r²SCAN gives YRh$_2$Ga (#166) a resistivity–mean free path product along the worst axis of 31.6 ×10⁻¹⁶ Ω m².

r²SCAN predicts that YCuSe$_2$ (#14) has an effective hole mass 7° away from the [101] direction of 0.29 m₀, an effective hole mass 10° away from the [10$\bar{1}$] direction of 1.2 m₀ and a hole effective mass along b of 1.5 m₀.

HSE predicts that BaAgP (#194) has a computed smallest valence-to-conduction band separation at the same k-point of 1.10 eV.

r²SCAN predicts that BaMg$_2$S$_3$ (#164) has an orientationally averaged effective hole mass (harmonic average) of 0.508 m₀.

r²SCAN predicts that Y5Ga2Bi (I4/mcm) has an avg. Bader vol. (Y) of 19.9 Å³, an avg. Bader vol. (Ga) of 34.4 Å³ and an avg. Bader vol. (Bi) of 45.7 Å³.

r2SCAN+rVV10 predicts that the (110) surface of Ba5CrN5 (C2/m) (ending in N over Ba and Ba, from the bulk band edges) has a VBM depth below vacuum of 2.3 eV.

r2SCAN with HSE06 band edges gives Mg on CdSe(000-1) (remark: this method failed a lab check: a barrier's change between two contacts on one III–V crystal; this method failed a lab check: a barrier's change between two nitrides or other such compounds on Si or Ge) an n-type Schottky barrier height of -0.230 eV and a p-type Schottky barrier height of 1.65 eV.

r²SCAN predicts that Fe$_3$Cu$_5$ (#123) has a computed energy gap of 0.0 eV.